tetragonal SmMn$_2$Ga$_2$ (space group I4/mmm) by SevenNet-0 (machine-learned potential) (remark: not the ground state) => unit cell volume 179.2 Å³, number of formula units Z 2, volume per atom 17.92 Å³
tetragonal LaRu$_2$In$_2$B (space group P4/mmm) by DFT (PBEsol) => unit cell volume (Z = 1) 109.6 Å³, volume per atom 18.26 Å³
orthorhombic LiNi$_2$P$_2$ (space group Fmmm) by hybrid DFT (HSE06) => unit cell volume (20 atoms) 252.9 Å³
trigonal LaYCu$_2$S$_4$ (space group P$\bar{3}$m1) by PET-OMat-S+D3(BJ) (machine-learned potential) => unit cell volume (8 atoms) 213.6 Å³
cubic LuWF$_6$ (space group Fm$\bar{3}$m) by PET-MAD-S 1.6 (machine-learned potential) => unit cell volume 578.2 Å³, number of formula units Z 4, volume per atom 18.07 Å³
rock-salt SnSe (space group Fm-3m) by DFT (PBEsol) => unit cell volume (Z = 4) 209.7 Å³
trigonal AlCoTeSe (space group P3m1) by DFT (PBEsol) => unit cell volume (Z = 1) 75.17 Å³, volume per atom 18.79 Å³
orthorhombic TiPtSi$_2$ (space group Pmn2$_1$) by DFT (PBEsol) => unit cell volume 113.8 Å³, number of formula units Z 2
hexagonal MgAg$_5$ (space group P$\bar{6}$2m) by DFT (r2SCAN) => unit cell volume 104.5 Å³, number of formula units Z 1, volume per atom 17.41 Å³
Ca5UC4 (space group C2, No. 5) by DFT (PBE) => unit cell volume (Z = 2) 424.6 Å³
BaYPd2Al4 (space group Amm2) by DFT (r2SCAN) => unit cell volume 349.6 Å³, number of atoms in the cell 16
hexagonal GaBNSb (space group P$\bar{6}$m2) by DFT (LDA) => unit cell volume (4 atoms) 70.57 Å³
rhombohedral Ge$_2$Si$_3$C$_3$Sn$_2$ (space group R3m) by DFT (LDA) => unit cell volume (hexagonal axes, 30 atoms) 480.5 Å³
Pt (space group Fm-3m) by r2SCAN+rVV10 => unit cell volume 60.90 Å³, number of atoms in the cell 4
PdCu3Al4 (space group P4/mmm) by DFT (r2SCAN) => unit cell volume (8 atoms) 105.9 Å³
orthorhombic Cs$_4$AsI (space group Imma) by DFT (PBEsol) => unit cell volume 2664 Å³, number of formula units Z 8, volume per atom 55.51 Å³